Q: What does PBEsol give for La2Ni3MnGe4 (space group P-4m2)?
A: The density of states within about 0.4 eV of the Fermi level is 0.627 states/eV per atom, the spin polarisation near the Fermi level is 4.78 % and the largest spin moment on one atom is 2.853 μB.

Q: What does r²SCAN give for a neutral lanthanum vacancy (8-fold site) in tetragonal Ga₄YLa₃ (space group #123) (simulation box of 32 atoms)?
A: The density of states within about 0.4 eV of the Fermi level is 0.627 states/eV per atom.

Q: What does r²SCAN give for monoclinic SnCu₂Ca₂ (space group #15)?
A: The density of states within about 0.4 eV of the Fermi level is 0.347 states/eV per atom.

Task: estimate the PBEsol result for cubic PbTi₃ (space group #223).
Answer: density of states within about 0.4 eV of the Fermi level 1.473 states/eV per atom, spin polarisation near the Fermi level 2.22 %, highest zone-centre vibration of the computed cell 308.8 cm⁻¹ and largest spin moment on one atom 0.129 μB

Q: What does MVS give for 4Hb-tantalum(IV) sulfide (biaxial ε_∥ = -0.5%, (0001) plane)?
A: The density of states within about 0.4 eV of the Fermi level is 0.494 states/eV per atom.

Q: What does HISS give for orthorhombic AlNi₅ (space group #59) (remark: doubtful: it relaxed to a cell whose proportions differ from the given one's by over 8%)?
A: The density of states within about 0.4 eV of the Fermi level is 0.252 states/eV per atom, the spin polarisation near the Fermi level is -6.68 % and the largest spin moment on one atom is 0.998 μB.

Task: estimate the r2SCAN+rVV10 result for orthorhombic ordered Ru₂Si₀.₅Ge₀.₅ (space group #31).
Answer: density of states within about 0.4 eV of the Fermi level 0.774 states/eV per atom

Task: estimate the r²SCAN result for monoclinic Ni₃PdTi₂HfP₄ (space group #6) (biaxial ε_∥ = +2%, (001) plane).
Answer: density of states within about 0.4 eV of the Fermi level 0.355 states/eV per atom, energy relative to the unstrained cell 9.979 meV/atom and mean in-plane stress, positive in tension 5.430 GPa

Q: What does r²SCAN give for orthorhombic ordered TaMo₀.₅W₀.₅PtAl₅ (space group #42) (at 5 gigapascals)?
A: The density of states within about 0.4 eV of the Fermi level is 0.382 states/eV per atom.

Q: What does HSE06 give for Ti6Nb4CoPd (space group I4/mmm) (+0.5% biaxial strain in the (110) plane)?
A: The density of states within about 0.4 eV of the Fermi level is 1.019 states/eV per atom, the energy relative to the unstrained cell is -0.161 meV/atom and the mean in-plane stress, positive in tension is -0.545 GPa.

Task: estimate the r²SCAN result for tetragonal SnCuBaGe₂ (space group #107).
Answer: density of states within about 0.4 eV of the Fermi level 0.277 states/eV per atom, highest zone-centre vibration of the computed cell 179.7 cm⁻¹ and energy of mixing from BaCuSn3 and BaCuGe3 in the I4mm structure 19.36 meV/atom

Task: estimate the LDA result for a neutral oxygen vacancy (next to 1 Cu and 2 Ir) in tetragonal CuIrO₄ (space group #109) (simulation box of 24 atoms).
Answer: density of states within about 0.4 eV of the Fermi level 0.631 states/eV per atom

Q: What does SCAN give for tetragonal VZn₂S₄ (space group #82)?
A: The density of states within about 0.4 eV of the Fermi level is 0.247 states/eV per atom, the spin polarisation near the Fermi level is 99.98 % and the largest spin moment on one atom is 1.086 μB.

Task: estimate the HSE06 result for orthorhombic Al₃Ag₄ (space group #71).
Answer: density of states within about 0.4 eV of the Fermi level 0.229 states/eV per atom

Q: What does BEEF-vdW give for Mn2Co2Al7 (space group C2/m)?
A: The density of states within about 0.4 eV of the Fermi level is 0.613 states/eV per atom, the spin polarisation near the Fermi level is -7.29 % and the largest spin moment on one atom is 1.800 μB.

Task: estimate the OFR2 result for Y2ScWHf3N8 (space group C2/m).
Answer: density of states within about 0.4 eV of the Fermi level 0.303 states/eV per atom

Q: What does WC give for rhombohedral Cu₉Ca₂Sr (space group #166) (biaxial ε_∥ = -2%, (0001) plane)?
A: The density of states within about 0.4 eV of the Fermi level is 0.442 states/eV per atom.

Q: What does HSE06 give for cubic Ni₃RuSi₈ (space group #221) (biaxial ε_∥ = +2.4%, (001) plane)?
A: The density of states within about 0.4 eV of the Fermi level is 0.178 states/eV per atom.

Q: What does r²SCAN give for Sr2MgIn3 (space group Cm)?
A: The density of states within about 0.4 eV of the Fermi level is 0.389 states/eV per atom.

Task: estimate the WC result for rhombohedral CuAgCo₂ (space group #166) (up-down-up-down spin configuration).
Answer: density of states within about 0.4 eV of the Fermi level 1.527 states/eV per atom and largest spin moment on one atom 1.332 μB

Q: What does r²SCAN give for nickel at the silicon position (4-fold site) in tetragonal Pt₄MgCa₂Si₃ (space group #115) (substituted fraction x = 1/12)?
A: The density of states within about 0.4 eV of the Fermi level is 0.507 states/eV per atom.

Q: What does HLE17 give for In2B6N5P3 (space group P3m1)?
A: The density of states within about 0.4 eV of the Fermi level is 0.053 states/eV per atom.

Q: What does r²SCAN give for a neutral ruthenium vacancy in tetragonal IrRu₂Sc₃ (space group #123) (simulation box of 24 atoms)?
A: The density of states within about 0.4 eV of the Fermi level is 0.535 states/eV per atom.

Task: estimate the PBEsol result for monoclinic Zr₄CO (space group #10).
Answer: density of states within about 0.4 eV of the Fermi level 0.799 states/eV per atom, shear modulus (Hill average) 50.67 GPa, Young's modulus (Hill average) 136.3 GPa, Poisson's ratio (Hill average) 0.345, longitudinal speed of sound in a polycrystal 5.643 km/s and transverse speed of sound in a polycrystal 2.748 km/s

Q: What does PBEsol give for Ni substituting for Pt (site 2 of 5) in CrPt12Sn3 (space group P4/mmm) (1 in 24)?
A: The density of states within about 0.4 eV of the Fermi level is 0.675 states/eV per atom, the spin polarisation near the Fermi level is 39.10 %, the net spin moment of the cell is 5.69 μB and the largest spin moment on one atom is 2.783 μB.

Task: estimate the HSE06 result for a neutral gallium vacancy in rhombohedral GaCu₂NiSc₄ (space group #166) (simulation box of 32 atoms).
Answer: density of states within about 0.4 eV of the Fermi level 0.501 states/eV per atom

Q: What does AM05 give for tetragonal La₂SbTe₃ (space group #129)?
A: The density of states within about 0.4 eV of the Fermi level is 0.207 states/eV per atom.

Q: What does r²SCAN give for silver at the gold position in rhombohedral Zn₃AuMg₄ (space group #166) (substituted fraction x = 1/4)?
A: The density of states within about 0.4 eV of the Fermi level is 0.283 states/eV per atom.

Q: What does AM05 give for iron at the titanium position in β-AuTi₃ (space group #223) (substituted fraction x = 1/24)?
A: The density of states within about 0.4 eV of the Fermi level is 1.082 states/eV per atom, the spin polarisation near the Fermi level is 0.39 %, the net spin moment of the cell is 0.647 μB and the largest spin moment on one atom is 1.410 μB.

Q: What does PBEsol give for aluminum at the cobalt position in cubic Co₄MnTi (space group #216) (substituted fraction x = 1/16)?
A: The density of states within about 0.4 eV of the Fermi level is 1.125 states/eV per atom, the spin polarisation near the Fermi level is -42.35 %, the net spin moment of the cell is 29.35 μB and the largest spin moment on one atom is 3.329 μB.

Task: estimate the HSE06 result for cubic Al₂Ti₆N (space group #225).
Answer: density of states within about 0.4 eV of the Fermi level 0.835 states/eV per atom

Q: What does BEEF-vdW give for monoclinic AgS (space group #15)?
A: The density of states within about 0.4 eV of the Fermi level is 0.428 states/eV per atom.